Compound; Space group; Case; Theory; Remark; Result
orthorhombic potassium plumbate (K2PbO3); Cmc21; P_{O} (next to 2 Pb), substituted fraction x = 1/18; DFT (LDA); -; "total spin moment m_s of the cell 1 μ_B; largest local magnetic moment (spin contribution) 0.680 μ_B"
tetragonal NaMnBi; P4/nmm; Sn_{Bi}, substituted fraction x = 1/8; DFT-PBEsol; doubtful; "total spin moment m_s of the cell 0.118 μ_B; largest local magnetic moment (spin contribution) 3.803 μ_B"
Ca2CoNiN2; Pmmm; Ir substituting for Co, 1 in 4; DFT (LDA); doubtful; total spin moment m_s of the cell 0.541 μ_B
monoclinic Cd2ZnS3; Cm; neutral V_{Zn} (site 2 of 2), 36 atoms/cell; DFT-r2SCAN; doubtful: the moment doesn't fit the electron count, so bands are partly filled on this k-mesh; "total spin moment m_s of the cell 1.477 μ_B; largest local magnetic moment (spin contribution) 0.228 μ_B"
rhombohedral ordered CaSn0.75Ge0.25N2; R-3m; neutral V_{N} (next to 3 Ca and 3 Sn), 32 atoms/cell; r2SCAN+D3(BJ); doubtful; "total spin moment m_s of the cell 0.156 μ_B; largest local magnetic moment (spin contribution) 0.010 μ_B"
trigonal ordered Hf0.8Zr0.2S2; P-3m1; Nb_{Hf} (site 1 of 2), substituted fraction x = 1/12; r2SCAN+D3(BJ); -; "total spin moment m_s of the cell 1 μ_B; largest local magnetic moment (spin contribution) 0.595 μ_B"
Ba3Fe2O5Br2; I213; N substituting for O (4-fold site), 1 in 10; DFT-r2SCAN; not the ground state; "total spin moment m_s of the cell 19 μ_B; largest local magnetic moment (spin contribution) 3.781 μ_B"
alpha-V2O5; Pmmn; Mn substituting for V, 25% Mn; AM05+U+SOC; -; "total spin moment m_s of the cell 2 μ_B; largest local magnetic moment (spin contribution) 2.146 μ_B; largest orbital moment magnitude on any atom 0.005 μ_B"
monoclinic MgZrTa2O8; P2; neutral V_{Ta} (site 1 of 2), 24 atoms/cell; AK13; -; "total spin moment m_s of the cell 4.999 μ_B; largest local magnetic moment (spin contribution) 0.984 μ_B"
orthorhombic TaVO5; Pnma; C_{O} (site 3 of 4), substituted fraction x = 1/20; DFT-PBEsol; -; total spin moment m_s of the cell 2 μ_B
rhombohedral GST124 (GeSb2Te4); R3m; Ti_{Ge}, substituted fraction x = 1/7; DFT-r2SCAN; -; "total spin moment m_s of the cell 2 μ_B; largest local magnetic moment (spin contribution) 1.444 μ_B"
diamond (carbon); -; Ga_{C}, substituted fraction x = 1/54; SCAN; doubtful: the moment doesn't fit the electron count, so bands are partly filled on this k-mesh; "total spin moment m_s of the cell 0.778 μ_B; largest local magnetic moment (spin contribution) 0.134 μ_B"
2H-copper aluminum oxide; P63/mmc; P_{O}, substituted fraction x = 1/16; AK13; -; "total spin moment m_s of the cell 1 μ_B; largest local magnetic moment (spin contribution) 0.311 μ_B"
orthorhombic ScAlTiO5; Cmc21; N_{O} (site 4 of 5), substituted fraction x = 1/30; DFT-r2SCAN; -; "total spin moment m_s of the cell 1 μ_B; largest local magnetic moment (spin contribution) 0.670 μ_B"
orthorhombic Mg2InSbN4; Pmn21; Cu_{Mg}, substituted fraction x = 1/8; PBEsol+D3; -; "total spin moment m_s of the cell 1 μ_B; largest local magnetic moment (spin contribution) 0.453 μ_B"
orthorhombic Ba2MnS3; Pnma; neutral V_{Mn}, 48 atoms/cell; DFT-PBEsol; not the ground state; "total spin moment m_s of the cell 33 μ_B; largest local magnetic moment (spin contribution) 3.984 μ_B"
Cd4ZnTe5; I-4m2; neutral Cd vacancy (site 2 of 2), 30-atom cell; DFT-PBEsol; doubtful: the moment doesn't fit the electron count, so bands are partly filled on this k-mesh; "total spin moment m_s of the cell 1.048 μ_B; largest local magnetic moment (spin contribution) 0.092 μ_B"
rhombohedral MgZn6Se5Te2; R3m; neutral V_{Zn} (site 2 of 6), 42 atoms/cell; DFT-PBEsol; doubtful; "total spin moment m_s of the cell 0.220 μ_B; largest local magnetic moment (spin contribution) 0.032 μ_B"
TiSiO4; F-43m; neutral H interstitial, 24-atom cell; DFT-r2SCAN; -; total spin moment m_s of the cell 1 μ_B
orthorhombic ordered Cd0.75Zn0.25O; Pmn21; Au_{Zn}, substituted fraction x = 1/4; DFT-PBEsol; -; "total spin moment m_s of the cell 0.926 μ_B; largest local magnetic moment (spin contribution) 0.225 μ_B"
monoclinic Li2CuRhO4; P2/m; neutral Li_{Rh}, 32 atoms/cell; DFT-r2SCAN; -; "total spin moment m_s of the cell 4 μ_B; largest local magnetic moment (spin contribution) 0.747 μ_B"
zinc-blende aluminum antimonide; -; Na_{Al}, substituted fraction x = 1/16; TASK; doubtful: the moment doesn't fit the electron count, so bands are partly filled on this k-mesh; "total spin moment m_s of the cell 0.883 μ_B; largest local magnetic moment (spin contribution) 0.071 μ_B"
K3TaSe2Po2; Fmm2; I substituting for Po, 1 in 8; DFT-PBEsol; -; "total spin moment m_s of the cell 0.954 μ_B; largest local magnetic moment (spin contribution) 0.425 μ_B"
CsCl-type cobalt monosilicide; Pm-3m; Nb_{Co}, 25% Nb-doped; DFT-PBEsol; doubtful; "total spin moment m_s of the cell 0.001 μ_B; largest local magnetic moment (spin contribution) 0.000 μ_B"